Simulation summary

Formula & Space group & System & Functional & Remark & Result \\
\hline
β-Ga2Se3 & Cc & As on Se's site, site 4a at 0.16 0.08 0.38, in the growth that favours it most & r2SCAN with HSE06 band edges & further charges may be stable & ΔE$_f$(q = +1) with the Fermi energy at the VBM 1.72 eV; ΔE$_f$(q = 0) with the Fermi energy at the VBM 0.99 eV; ΔE$_f$(q = -1) with the Fermi energy at the VBM 1.61 eV \\
tetragonal La$_8$As$_4$Sb$_3$P & I4/mmm & +4.5% strain along the [001] axis, no transverse cell relaxation & PBE0 & - & calculated band-gap energy 0.35 eV \\
tetragonal LaYS$_2$F$_2$ & P4mm & - & r²SCAN & - & r²SCAN bandgap excluding SOC 1.78 eV \\
tetragonal CoNiIr$_2$ & I-4m2 & - & r²SCAN & - & electronic DOS at the Fermi energy 0.73 per eV per atom \\
Zr$_{0.56}$Al$_{0.44}$O$_{0.817}$N$_{0.642}$ glass & - & - & r2SCAN with HSE06's shift & a learned potential made the glass & calculated Tauc optical gap 3.37 eV; refractive index n at λ = 633 nm 2.310 \\
interface between Ag(001) and B-terminated rhenium diboride-type ReB$_2$(0001) & - & - & r2SCAN+rVV10 & - & interfacial cleavage energy 1.76 J/m^2; work of adhesion (capped at twice the metal surface energy) 1.76 J/m^2; equilibrium contact angle 69 degrees; interface distance d$_{int}$ 2.24 Å \\
tetragonal Cu$_4$HfSe$_4$ & I-42m & - & r²SCAN & - & clamped-ion dielectric permittivity ε(∞) 8.20; ionic permittivity 1.05; optical refractive index 2.86; birefringence δ 0.010; sub-bandgap reflectance 0.233; electronic polarizability α$_e$ 31.4 Å³ per formula unit \\
amorphous Ta87Hf13 oxide & - & - & r2SCAN+rVV10 & a learned potential made the glass & mass per unit volume 7.648 g/cm³; E-modulus 96.967 GPa; mean cationic coordination number ⟨CN⟩ 5.771; average bond distance 1.981 Å; E$_{form}$ -3.098 eV atom⁻¹ \\
tetragonal Ba$_3$Tm$_2$O$_5$F$_2$ & I4/mmm & - & r²SCAN & - & electron effective mass 0.56 m0 \\
rhombohedral Li$_2$Y$_2$Ge$_2$Mo$_9$O$_{24}$ & R3m & - & r²SCAN & - & shear modulus of elasticity 36 GPa; E-modulus 93 GPa \\
orthorhombic Y$_2$Cu$_2$O$_5$ & Pnma & - & r²SCAN & - & linear pressure coefficient of E$_g$ -3.8 meV/GPa; calculated band-gap deformation potential dE_g/d ln V 0.43 eV; calculated change in the smallest direct energy gap per unit volumetric strain 0.38 eV; d ln M/d ln V 0.30; bulk modulus 114 GPa \\
rhombohedral Sr$_3$SF$_3$ & R-3 & - & r2SCAN shifted to the HSE06 gap & - & calculated absorption edge offset above E$_g$ 0.27 eV; direct optical absorption onset E$_{onset}$ at 10 μm⁻¹ 1.81 eV; ideal solar cell efficiency for a 0.5 μm thick absorber with direct absorption only 21.9 % \\